Computed values

- melt-quenched amorphous GeSiAsTe (atomic ratio Ge:Si:As:Te = 11:7:16:66): r2SCAN+D3 (remark: a learned potential made the glass) formation energy per atom (ΔE_f) 0.064 eV atom⁻¹
- melt-quenched amorphous Si–Al–O (28.5 at.% Si, 5.8 at.% Al and 65.7 at.% O): r²SCAN (remark: a learned potential made the glass) formation energy per atom (ΔE_f) -2.934 eV atom⁻¹
- melt-quenched amorphous Si–Y–O–N (30.1 at.% Si, 8.5 at.% Y, 38 at.% O and 23.3 at.% N): r²SCAN (remark: a learned potential made the glass) formation energy per atom (ΔE_f) -2.314 eV atom⁻¹
- melt-quenched amorphous Si–Y–Ti–O–N (20.2 at.% Si, 15.5 at.% Y, 4 at.% Ti, 38 at.% O and 22.3 at.% N): r²SCAN (remark: a learned potential made the glass) formation energy per atom (ΔE_f) -2.551 eV atom⁻¹